Computed values

Within RPBE, a (0 0 1) slab of TaTeS (space group P2_1/m, #11) is found to have an adsorption energy of H by RPBE of 0.61 eV. Within r²SCAN+rVV10, neutral interstitial oxygen in Mo3TaSe7Te (space group P3m1, #156) (36-atom simulation cell) (remark: doubtful: the cells may differ in a second way, such as a distortion that only some of them made, so their differences needn't come from the stated change) is found to have a largest shift of a host atom of 1.581 Å. Ga3Pt4PdY2 (space group P-4m2, #115) was studied in r²SCAN, where its mean Bader charge (Y) equals 1.86 e, its mean Bader charge (Pd) equals -0.39 e, its mean Bader charge (Pt) equals -1.18 e and its mean Bader charge (Ga) equals 0.46 e. PaTmSe4 (space group C2/m, #12) was studied in r²SCAN+rVV10 shifted to the HSE06 gap (remark: 4f levels left out), where its calculated onset above band gap equals 0.34 eV, its onset of direct absorption at 10 per μm equals 2.80 eV, its direct absorption at 589 nm equals 0.010 per μm and its efficiency of an ideal solar cell 0.5 μm thick by direct absorption equals 14.6 %. Within r²SCAN, MoZnN2 (space group P6_3mc, #186) is found to have a rms displacement at 298 K (Zn, c) of 0.050 Å, a rms displacement at 298 K (Zn, perpendicular to c) of 0.092 Å, a rms displacement at 298 K (Mo, c) of 0.042 Å, a rms displacement at 298 K (Mo, perpendicular to c) of 0.043 Å, a rms displacement at 298 K (N, c) of 0.056 Å and a rms displacement at 298 K (N, perpendicular to c) of 0.061 Å. Within PBEsol, Zn4HgS3Se2 (space group Imm2, #44) is found to have a transverse speed of sound in a polycrystal of 2.230 km/s and an elastic Debye temperature of 267.2 K. CrSbO2F6 (space group P-1, #2) was studied in r²SCAN+U+rVV10, where its mean spins with what they induce (Cr) equals 1 μB. Within r²SCAN, Al4ZnBa2Ge3 (space group P-4m2, #115) is found to have a plasma frequency of 4.50 eV, a rms Fermi velocity of 8.48 ×10⁵ m/s, a resistivity times mean free path of 21.9 ×10⁻¹⁶ Ω m², a lowest plasma frequency of 1.39 eV, a highest plasma frequency of 5.42 eV and a resistivity times mean free path along best axis of 15.4 ×10⁻¹⁶ Ω m².